{"formula": "Ni5Cu", "sg": "Amm2", "xc": "r²SCAN", "maximum ρλ over the transport axes [×10⁻¹⁶ Ω m²]": 8.73, "charge-current spin polarization Pj [%]": 56}
{"formula": "ScZr5Ga3", "sg": "P63/mcm", "xc": "r²SCAN", "maximum ρλ over the transport axes [×10⁻¹⁶ Ω m²]": 30.9, "charge-current spin polarization Pj [%]": -6}
{"formula": "Sc3CoAs2", "sg": "Pnma", "xc": "r²SCAN", "maximum ρλ over the transport axes [×10⁻¹⁶ Ω m²]": 82.7}
{"formula": "Sc6NS5", "sg": "No. 12", "xc": "r²SCAN", "maximum ρλ over the transport axes [×10⁻¹⁶ Ω m²]": 21.0}